Computed values

tetragonal potassium cobalt selenide KCo2Se2 (space group I4/mmm, no. 139) was studied in DFT-r2SCAN, where its in-plane electron effective mass m*_ab equals 5.3 m_e and its electron effective mass along c equals 30 m_e.